Simulation summary

Q: What does HSE06 with spin–orbit coupling give for electrons in BaBeF4 (Pnma)?
A: The Seebeck coefficient (1e+18 cm⁻³ doping, 600 K) is -501 μV K⁻¹, the Seebeck coefficient (1e+19 cm⁻³ doping, 600 K) is -305 μV K⁻¹ and the Seebeck coefficient (1e+20 cm⁻³ doping, 600 K) is -129 μV K⁻¹.

Q: What does r²SCAN+rVV10 give for TaSe2S (Cmcm)?
A: The interband imaginary permittivity ε″ at 0.5 eV is 26, the interband imaginary permittivity ε″ at 0.75 eV is 7.5, the interband imaginary permittivity ε″ at 1 eV is 8.5, the interband imaginary permittivity ε″ at 1.25 eV is 9.5, the interband imaginary permittivity ε″ at 1.5 eV is 8.2 and the interband imaginary permittivity ε″ at 2 eV is 7.0.

Task: estimate the HSE06 result for carbon substituting for antimony (C_{Sb}) in Ga4GeSb2Te (I-42m).
Answer: (0/-1) thermodynamic transition level above the valence band edge 0.01 eV and (0/-1) thermodynamic transition level below the conduction band edge 0.90 eV

Task: estimate the r2SCAN result for TaNb6Ge (R-3m).
Answer: colour parameter L* 80, colour parameter a* 3, b* value 7 and C* (CIELAB color) 8